First-principles data

Calculations on LaZrGe (I4/mmm) with DFT (r2SCAN) yield a calculated density of 6.44 g cm⁻³, an E_hull (compound itself excluded from the hull) of 30 meV/atom, a cohesive energy of 5.25 eV atom⁻¹ and an electronic DOS g(EF) of 0.59 per eV per atom.

Calculations on Cs2SrPbF6 (R-3) with DFT (r2SCAN) yield a calculated density of 5.12 g cm⁻³, an E_hull (compound itself excluded from the hull) of 13 meV/atom and a cohesive energy of 4.31 eV atom⁻¹.

With DFT (r2SCAN), we obtain for V2OsBe (Ama2) a calculated density of 10.29 g cm⁻³, a cohesive energy of 5.62 eV atom⁻¹ and an electronic DOS g(EF) of 0.63 per eV per atom.

With DFT (r2SCAN), we obtain for Sr2ScTaO6 (C2/m) a calculated density of 6.30 g cm⁻³, an E_hull (compound itself excluded from the hull) of -74 meV/atom and a cohesive energy of 6.76 eV atom⁻¹.